Task: estimate the derived from DFT (r²SCAN) result for Ga3AgAs2Se2 (Fmm2, No. 42).
Answer: r²SCAN bandgap before the G₀W₀ correction 0.34 eV